Calculations on MnSe (100) with a Cu3VS4 (100) overlayer with r2SCAN+rVV10 yield a minimum distance across the interface d_min of 2.43 angstrom.